Calculated properties

orthorhombic barium metatitanate / r2SCAN+rVV10 / unit cell volume (Z = 2): 128.3 Å³ / volume per atom: 12.83 Å³
C2H7ClN4O4Te (#2) / optPBE-vdW / unit-cell volume (Z = 2): 453.5 Å³
Nb2TaCN2 (#164) / TPSS / volume of the unit cell: 65.78 Å³ / number of atoms in the cell: 6
intermetallic ScCu2Al3 (#191) / DFT-PBEsol / conventional cell volume: 92.65 Å³ / number of formula units Z: 1
orthorhombic molybdenum hemicarbide / DFT (LDA) / conventional cell volume (Z = 4): 144.1 Å³
nickel tin antimonide (NiSnSb) (#31) / MACE-MPA-0 (machine-learned potential) (remark: doubtful: it relaxed to a cell whose proportions differ from the given one's by over 8%) / volume of the conventional unit cell (6 atoms): 126.4 Å³
copper aluminum dioxide (#119) / r2SCAN+U / conventional cell volume (8 atoms): 100.0 Å³
bcc platinum / EAM (force field) / conventional cell volume (2 atoms): 30.05 Å³
lithium yttrium telluride (LiYTe2) (#156) / r2SCAN+rVV10 / unit cell volume (Z = 1): 124.8 Å³
Zn3PbTeSeS2 (#6) / DFT-r2SCAN / unit cell volume: 201.6 Å³ / number of formula units Z: 1
ZrNbGe2Si8 (#38) / MACE-MPA-0 (machine-learned potential) / cell volume V: 408.1 Å³ / number of formula units Z: 2 / volume per atom: 17.00 Å³
titanium tungsten nitride (TiWN2) (#59) / DFT-PBEsol / conventional cell volume (8 atoms): 76.50 Å³
ruthenium iridium oxide (RuIrO5) (#14) / r2SCAN+rVV10 / cell volume (28 atoms): 313.0 Å³
intermetallic Ti3Ru (#71) / PET-OMat-S (machine-learned potential) / cell volume V: 126.2 Å³ / number of formula units Z: 2 / volume per atom: 15.77 Å³
cadmium mercury telluride (CdHg4Te5) (#44) / PET-OMat-S (machine-learned potential) / unit cell volume: 738.6 Å³ / number of atoms in the cell: 20
Ba21Ge2O5 (Fd-3m) / DFT-r2SCAN / conventional cell volume: 9540 Å³ / number of atoms in the cell: 224
intermetallic IrRu8 (#139) / SevenNet-l3i5 (machine-learned potential) / conventional cell volume: 252.3 Å³ / number of formula units Z: 2
NaInO2 (R-3m) / DFT-PBEsol / unit cell volume (hexagonal axes): 183.4 Å³ / number of atoms in the cell: 12
intermetallic BaSr8Ca4 (#87) / SevenNet-l3i5 (machine-learned potential) / unit cell volume: 1329 Å³ / number of atoms in the cell: 26 / volume per atom: 51.13 Å³
SrPbW2O8 (I-4) / r2SCAN+rVV10 / volume of the unit cell (Z = 2): 350.4 Å³
scandium ruthenium vanadium oxide (Sc8RuV7O32) (#5) / DFT-r2SCAN / cell volume V (Z = 2): 1001 Å³
MoP2 (C2/m) / DFT-PBE / unit-cell volume (12 atoms): 177.1 Å³
CS2 (P42/mnm) / rVV10 / volume of the conventional unit cell (6 atoms): 154.7 Å³ / volume per atom: 25.79 Å³
zinc-blende gallium monophosphide / DFT-PBE / conventional cell volume: 166.9 Å³ / number of formula units Z: 4
Ra2Ti6O11N2 (Cm) / DFT-r2SCAN / unit cell volume: 550.2 Å³ / number of atoms in the cell: 42
sodium cesium scandium fluoride (Na2CsScF6) (#87) / DFT-PBEsol / cell volume (20 atoms): 365.2 Å³
intermetallic Ti2PdAl8 (#123) / DFT-r2SCAN / unit cell volume (Z = 1): 175.8 Å³ / volume per atom: 15.98 Å³
sodium chromium technetium oxide (Na2CrTcO6) (#14) / r2SCAN+U / unit-cell volume (20 atoms): 210.4 Å³
HfNb3O8 (Pmmm) / PET-OMat-S (machine-learned potential) / unit cell volume: 149.4 Å³ / number of atoms in the cell: 12
Mg2PbSrO2S2 (#156) / r2SCAN+rVV10 / unit cell volume: 160.3 Å³ / number of formula units Z: 1
ZrHf2GeO8 (#38) / SevenNet-l3i5 (machine-learned potential) / cell volume V (24 atoms): 272.4 Å³
Li3AuTe2 (Ibam) / DFT-r2SCAN / volume of the conventional unit cell (24 atoms): 549.6 Å³